Simulation summary

r²SCAN+rVV10 run on AgN2O6 [P21/c] finished: volume of the conventional unit cell = 217.6 Å³, number of atoms in the cell = 18
HSE06 hybrid DFT run on Ba4SbTe2Cl [I4/mmm] finished: volume of the conventional unit cell = 678.8 Å³, number of formula units Z = 2